Calculated properties

According to r²SCAN, Sc$_8$TiGa$_2$ (space group C2/m) has a volume of the unit cell (22 atoms) of 482.5 Å³.

According to r²SCAN, Fe3GaAl (space group R-3m) has a volume of the unit cell (hexagonal axes, Z = 6) of 409.8 Å³.

According to PET-MAD-S 1.6 (machine-learned potential), SrCuO$_2$ (space group Cmcm) has a volume of the unit cell (Z = 4) of 228.0 Å³.

At the r²SCAN level, Mg$_4$Ir$_5$Ga$_3$ (space group I$\bar{4}$m2) shows a volume of the unit cell of 349.2 Å³, a number of atoms in the cell of 24 and a volume per atom of 14.55 Å³.

According to r²SCAN, LiTiCoGe (space group F$\bar{4}$3m) has a volume of the unit cell of 193.6 Å³, a number of atoms in the cell of 16 and a volume per atom of 12.10 Å³.

According to GGA-PBEsol, cuprous telluride (space group F$\bar{4}$3m) has a volume of the unit cell (Z = 4) of 211.5 Å³.

At the HSE level, BeHg$_4$SSe$_4$ (space group R3m) shows a volume of the unit cell (hexagonal axes, Z = 3) of 785.7 Å³.

At the r²SCAN level, Mg$_3$Au$_2$Ga$_4$ (space group C2/m) shows a volume of the unit cell (18 atoms) of 331.4 Å³.

According to GGA-PBEsol, CuCd$_2$GaTe$_4$ (space group I$\bar{4}$2m) has a volume of the unit cell of 485.9 Å³, a number of formula units Z of 2 and a volume per atom of 30.37 Å³.

According to r²SCAN, B2 LiHg has a volume of the unit cell (Z = 1) of 35.86 Å³ and a volume per atom of 17.93 Å³.

According to SevenNet-l3i5+D3(BJ) (machine-learned potential), BaAgCuSe$_2$ (space group Cmme) has a volume of the unit cell (Z = 4) of 473.6 Å³.

According to r2SCAN+U, LiNi$_2$O$_4$ (space group Imma) has a volume of the unit cell of 257.0 Å³, a number of formula units Z of 4 and a volume per atom of 9.180 Å³.

According to HSE, ZrTiV2O8 (space group P1) has a volume of the unit cell of 125.8 Å³, a number of atoms in the cell of 12 and a volume per atom of 10.48 Å³.

At the r²SCAN level, Pr$_2$Ni$_3$Ge$_5$ (space group Ibam) shows a volume of the unit cell (Z = 4) of 690.8 Å³.

At the PET-OMat-S (machine-learned potential) level, Cd$_3$SeTe$_2$ (space group C222) shows a volume of the unit cell of 363.9 Å³ and a number of formula units Z of 2.

According to GGA-PBEsol, zinc-blende SnC (space group F-43m) has a volume of the unit cell (8 atoms) of 127.1 Å³.

According to SevenNet-l3i5 (machine-learned potential), HfZrCrN$_3$ (space group P3m1) (remark: not the ground state) has a volume of the unit cell of 64.93 Å³ and a number of atoms in the cell of 6.

At the r²SCAN level, MgZnSe2 (space group Cm) shows a volume of the unit cell (24 atoms) of 587.6 Å³ and a volume per atom of 24.49 Å³.

According to MACE-MPA-0 (machine-learned potential), CsGeI3 (space group Pnma) has a volume of the unit cell of 882.6 Å³, a number of formula units Z of 4 and a volume per atom of 44.13 Å³.

At the r²SCAN level, SrAu2Zn2 (space group P4/nmm) shows a volume of the unit cell (Z = 2) of 212.5 Å³.

At the r²SCAN level, Sc$_{17}$TaMo$_2$TcO$_{36}$ (space group P1) shows a volume of the unit cell of 644.7 Å³ and a number of formula units Z of 1.

According to optB88-vdW, BaSrSTe (space group R3m) has a volume of the unit cell (hexagonal axes) of 421.3 Å³, a number of formula units Z of 3 and a volume per atom of 35.10 Å³.

According to r2SCAN+rVV10+SOC, CCl$_3$F$_3$Si (space group C2/m) has a volume of the unit cell (Z = 4) of 642.9 Å³.

At the r²SCAN level, KPdO$_3$ (space group R$\bar{3}$) shows a volume of the unit cell (hexagonal axes) of 437.7 Å³, a number of atoms in the cell of 30 and a volume per atom of 14.59 Å³.

According to PBE+D3(BJ), MoSSe (space group Cm) has a volume of the unit cell of 444.3 Å³ and a number of atoms in the cell of 24.

At the HSE level, NaCaScF$_6$ (space group P3) shows a volume of the unit cell of 102.6 Å³ and a number of atoms in the cell of 9.

At the HSE12s level, Ga$_2$SnTe$_4$ (space group C2/m) (remark: doubtful: this method may have relaxed the cell to another structure than the given one) shows a volume of the unit cell (Z = 2) of 473.9 Å³.

At the r2SCAN+rVV10 level, BaBe2N2 (space group I4/mcm) shows a volume of the unit cell of 266.2 Å³, a number of formula units Z of 4 and a volume per atom of 13.31 Å³.

At the r²SCAN level, NbMo$_2$Ge$_6$ (space group C222) shows a volume of the unit cell of 277.4 Å³ and a number of formula units Z of 2.

At the PBE+D3(BJ) level, NaLiBa2Sb2 (space group P-62m) shows a volume of the unit cell of 589.2 Å³ and a number of formula units Z of 3.

At the r²SCAN level, W$_3$Re$_3$Si$_2$B (space group P$\bar{6}$2m) shows a volume of the unit cell (9 atoms) of 119.9 Å³.

According to GGA-PBEsol, Li$_3$MgSn$_4$ (space group P4/mmm) has a volume of the unit cell (Z = 1) of 168.1 Å³.